First-principles data

Crystal, Symmetry, Method, Electronic DOS at the Fermi energy [per eV per atom]
La₃Ga₂Al₃, Cmcm, r²SCAN, 0.60
YSc2MgC, P4/mmm, r²SCAN, 0.66
zinc-blende indium monobismuthide, -, r2SCAN+rVV10, 0.022
TaCo₃In₂, P4/mmm, r²SCAN, 0.33
Ni₅Al₂Ge, I4/mmm, r²SCAN, 0.49